Calculations on a neodymium vacancy (V_Nd) in Nd4Na5Si4O16F in I-4 (optimal growth conditions for forming the defect) with r²SCAN with HSE06 band edges (remark: further charges may be stable) yield a formation energy ΔE_f with the Fermi level at the center of the bandgap of 1.87 eV.
Calculations on Mg on Al's site in delafossite CuAlO2 in R-3m (in the growth that favours it most) with r²SCAN with HSE06 band edges (remark: further charges may be stable) yield a formation energy ΔE_f with the Fermi level at the center of the bandgap of -0.49 eV.
With r²SCAN with HSE06 band edges, we obtain for substitutional manganese on the molybdenum site (Mn_Mo) in orthorhombic Mo3Al2O12 (8d (0.15, 0.1, 0.38), at the defect's most favourable chemical potentials) a formation energy ΔE_f with the Fermi level at the center of the bandgap of 2.80 eV.
With r²SCAN with HSE06 band edges, we obtain for N on O's site in Sr6Y2Al4O15 in C2 (site 2a at 0 0.5 0, in the growth that favours it most) a formation energy ΔE_f with the Fermi level at the center of the bandgap of 1.67 eV.